When Ca3CoScO6 (space group R-3c) is calculated with r2SCAN, the total moment μ_tot is 0.00 μB per formula unit.

When SrCuFeO3 (space group P4/nmm) is calculated with r2SCAN+U, the total moment μ_tot is 0.00 μB per formula unit.

We ran r2SCAN+rVV10 on CuIn₃P₂Te₂ (space group P-4m2, No. 115) and found that its total moment μ_tot is 0.00 μB per formula unit.

When Fe₃O₅Rb (space group Fm-3, No. 202) is calculated with r2SCAN+U, the total moment μ_tot is 0.00 μB per formula unit.

When t-HfO₂ is calculated with HSE06, the total moment μ_tot is 0.00 μB per formula unit.

When F₄HgSr (space group C2/c, No. 15) is calculated with r2SCAN, the total moment μ_tot is 0.00 μB per formula unit.

We ran r2SCAN on CuKScSe₃ (space group Cmcm, No. 63) and found that its total moment μ_tot is 0.00 μB per formula unit.

We ran r2SCAN on F₆RuTl₄ (space group R-3c, No. 167) and found that its total moment μ_tot is 0.00 μB per formula unit.

When NiO₃Te (space group Pnma, No. 62) is calculated with HSE06, the total moment μ_tot is 0.00 μB per formula unit.

When CuSO4·5H2O (space group P-1) is calculated with LAK, the total moment μ_tot is 1.00 μB per formula unit.

We ran r2SCAN+rVV10 on CsMo₃Te₆ (space group P2₁/m, No. 11) (remark: the magnetic order is undecided) and found that its total moment μ_tot is 0.38 μB per formula unit.

We ran r2SCAN on Pt₄Si₇ (space group R-3m, No. 166) and found that its total moment μ_tot is 0.00 μB per formula unit.

We ran r2SCAN+rVV10 on BeCu₂GeTe₄ (space group I-4, No. 82) and found that its total moment μ_tot is 0.00 μB per formula unit.

When BeO₄W (space group F-43m, No. 216) is calculated with HSE06, the total moment μ_tot is 0.00 μB per formula unit.

When HfPtS₈V₂ (space group C2/m, No. 12) is calculated with HSE06 (remark: another spin order may be lower), the total moment μ_tot is 2.00 μB per formula unit.

When NiPd₄ (space group C2/m, No. 12) is calculated with HSE06 (remark: doubtful; another spin order may be lower), the total moment μ_tot is 2.56 μB per formula unit.

When Co₂RbSe₂ (space group I4/mmm, No. 139) is calculated with LDA (remark: other calculations of this phase find no net moment), the total moment μ_tot is 1.54 μB per formula unit.

We ran HSE06 on Co₂Fe₆NiPd (space group P4mm, No. 99) (remark: another spin order may be lower) and found that its total moment μ_tot is 23.48 μB per formula unit.

When Al₂CuO₄ spinel is calculated with PBE, the total moment μ_tot is 1.00 μB per formula unit.

When Ba3Au (space group Immm) is calculated with PBEsol, the total moment μ_tot is 0.00 μB per formula unit.

We ran r2SCAN on Ga₂NiZr₆ (space group P-62m, No. 189) and found that its total moment μ_tot is 0.70 μB per formula unit.

When CrPt₃Rh₂ (space group Fddd, No. 70) is calculated with r2SCAN, the total moment μ_tot is 0.00 μB per formula unit.

We ran PBEsol+SOC on CsF₆Os (space group R-3m, No. 166) (remark: other calculations of this phase find no net moment) and found that its total moment μ_tot is 2.82 μB per formula unit.

We ran HSE06@PBE on MoRb₄S₃Se (space group R3m, No. 160) (remark: another spin order may be lower) and found that its total moment μ_tot is 2.00 μB per formula unit.